Simulation summary

r²SCAN predicts that Ga$_3$NiYCa in #59 has a cell volume of 244.2 Å³ and a number of formula units Z of 2.

r²SCAN gives AgNa$_2$TlO$_2$ in #139 a cell volume (Z = 2) of 201.0 Å³ and a volume per atom of 16.75 Å³.

r2SCAN+rVV10 predicts that LiClO$_4$·H$_2$O in #5 has a cell volume (Z = 2) of 211.1 Å³ and a volume per atom of 11.73 Å³.

r²SCAN gives Cu$_2$YLa$_2$ in #127 a cell volume of 260.6 Å³ and a number of atoms in the cell of 10.

r²SCAN gives CoLa$_4$Te$_2$ in #139 a cell volume of 431.0 Å³ and a number of atoms in the cell of 14.

HISS+SOC predicts that V$_2$CP MAX phase has a cell volume of 84.39 Å³ and a number of atoms in the cell of 8.

r²SCAN predicts that SrGe$_3$Si$_4$ in #166 has a cell volume (hexagonal axes, Z = 6) of 1078 Å³.

MACE-MPA-0 (machine-learned potential) predicts that AgHg2GaTe4 in I-42m has a cell volume (Z = 2) of 553.2 Å³.

r²SCAN predicts that MgCoSb in #216 has a cell volume (12 atoms) of 216.4 Å³.

PBEsol gives NiPt$_4$RuSi$_4$ in #38 a cell volume of 281.7 Å³ and a number of atoms in the cell of 20.

HSE06 gives Cu$_3$Hg$_2$Ag in #164 a cell volume of 95.71 Å³, a number of atoms in the cell of 6 and a volume per atom of 15.95 Å³.

LDA predicts that BiCu$_3$O$_8$Se$_2$Cl in #59 has a cell volume (30 atoms) of 421.2 Å³.